Simulation summary

At the HSEsol level, ZnSr₂O₂Br₂ (P2₁/m, No. 11) shows a cell volume (14 atoms) of 348.5 Å³.
According to HSE06+D3(BJ), C₅H₈BrIN₂OSe (P1̄, No. 2) has a conventional cell volume (Z = 2) of 499.2 Å³ and a volume per atom of 13.14 Å³.
According to SCAN+rVV10, RuNb₂Ti₂ (R3̄m, No. 166) has a cell volume V (hexagonal axes, 15 atoms) of 243.2 Å³ and a volume per atom of 16.22 Å³.
At the HSE06 level, CrSO₄F (C2/c, No. 15) shows a unit cell volume (Z = 4) of 327.0 Å³.
At the r2SCAN+rVV10 level, Bi₄SrS₇ (Cm, No. 8) shows a volume of the unit cell of 633.1 Å³ and a number of formula units Z of 2.
According to r²SCAN, RuTa₃ (Cmcm, No. 63) has a unit-cell volume of 267.4 Å³, a number of atoms in the cell of 16 and a volume per atom of 16.71 Å³.
At the RPBE level, AlTa₃C₂ (P6₃/mmc, No. 194) shows a conventional cell volume of 162.8 Å³, a number of atoms in the cell of 12 and a volume per atom of 13.57 Å³.
According to r²SCAN, scandium(III) phosphate (I4̄, No. 82) has a volume of the conventional unit cell (Z = 2) of 260.2 Å³ and a volume per atom of 21.68 Å³.
According to SevenNet-0 (machine-learned potential), TiZrSiGe (Pm, No. 6) has a cell volume V of 136.0 Å³, a number of formula units Z of 2 and a volume per atom of 17.00 Å³.
According to r²SCAN, Co₂PrB₂ (I4/mmm, No. 139) has a conventional cell volume (Z = 2) of 128.7 Å³ and a volume per atom of 12.87 Å³.
According to optB86b-vdW, Ag₂Gd (I4/mmm, No. 139) has a unit cell volume (Z = 2) of 129.4 Å³.
According to PBE+D3(BJ), As₃Se₂S (P3̄m1, No. 164) has a unit cell volume (Z = 1) of 120.5 Å³.
According to PBEsol, SrCoRh4P2 (Immm) has a unit cell volume of 237.1 Å³ and a number of formula units Z of 2.
According to SevenNet-0 (machine-learned potential), NbHf₄C₅ (R3̄m, No. 166) has a volume of the unit cell (hexagonal axes) of 369.6 Å³ and a number of atoms in the cell of 30.
According to PBEsol, ZnGa2SeS3 (Cm) has a cell volume of 294.7 Å³ and a number of atoms in the cell of 14.
According to MACE-MPA-0 (machine-learned potential), Li2MnV3O8 (R3m) has a volume of the unit cell (hexagonal axes) of 465.3 Å³ and a number of formula units Z of 3.